Simulation summary

According to DFT-LDA, ordered Al0.25Ga0.75Sb (P-43m) has a mixing energy relative to GaSb and AlSb in the F-43m structure of 2.711 meV atom⁻¹.